Calculated properties

cubic ZrO2 (111) with a hexagonal CrSb (0001) overlayer by r2SCAN+rVV10 → shortest distance across the interface 2.05 Å, potential step due to the interface dipole 0.10 eV
ScMnN2 (C2/m, No. 12) by DFT-r2SCAN → Weiss temperature θW -437 K, maximum magnon velocity 24 km/s, minimum spin-wave velocity 6.6 km/s
Ca8N2P2TeSe (Amm2, No. 38) by MACE-MPA-0 (machine-learned potential) → heat of formation -1.27 eV per atom
Pt6Fe5W (Cmmm, No. 65) by DFT-r2SCAN → maximum ρλ over the transport axes 14.0 ×10⁻¹⁶ Ω m², spin polarization P of the electric current -1 %
Mg2CaTeO6 (R3, No. 146) by DFT-r2SCAN → C15 15.9 GPa
AlAu3Ba2 (Pmm2, No. 25) by DFT-r2SCAN → imaginary part of the interband dielectric function at 0.5 eV 69, imaginary part of the interband dielectric function at 0.75 eV 37, imaginary part of the interband dielectric function at 1 eV 24, imaginary part of the interband dielectric function at 1.25 eV 22, imaginary part of the interband dielectric function at 1.5 eV 15, imaginary part of the interband dielectric function at 2 eV 9.1
PtNi8 (I4/mmm, No. 139) by DFT-r2SCAN → magnitude of the spin contribution to the nickel magnetic moment in the presence of SOC 0.85 μB, magnitude of the spin contribution to the platinum magnetic moment in the presence of SOC 0.34 μB, net spin magnetisation including spin-orbit coupling 6.52 μB per formula unit
CsAs2Se3 (Pnma, No. 62), I(Se) center, Wyckoff position 4c at (0.09, 0.25, 0.59) by DFT-HSE06 → trap level Et − Ev (+/0) 1.33 eV, trap depth Ec − Et (+/0) 0.74 eV, trap level Et − Ev (0/-) 1.39 eV, trap depth Ec − Et (0/-) 0.69 eV